Calculated properties

Compound  Symmetry  Functional  Result
hexagonal Hf4AlN3  P6_3/mmc  PET-OMat-S (machine-learned potential)  cell volume V (16 atoms) 220.1 Å³
rhombohedral NiCu6  R-3  WC  cell volume V (hexagonal axes) 237.5 Å³; number of atoms in the cell 21
WZ indium phosphide  -  SCAN+rVV10  unit cell volume (Z = 2) 101.3 Å³; volume per atom 25.33 Å³
monoclinic Th2N2BrCl  P2_1/m  r²SCAN+rVV10  cell volume V 241.6 Å³; number of atoms in the cell 12
1T-titanium diselenide  -  rev-vdW-DF2  conventional cell volume 64.44 Å³; number of atoms in the cell 3
monoclinic TbScFe2Si4  P2_1/m  DFT (r2SCAN)  cell volume 248.6 Å³; number of formula units Z 2; volume per atom 15.54 Å³
trigonal Ba2PbScTi2O9  P-3m1  MACE-MPA-0 (machine-learned potential)  unit cell volume 201.6 Å³; number of atoms in the cell 15; volume per atom 13.44 Å³
monoclinic FeSbS  P2_1/c  r²SCAN+rVV10  unit cell volume (Z = 4) 195.2 Å³; volume per atom 16.27 Å³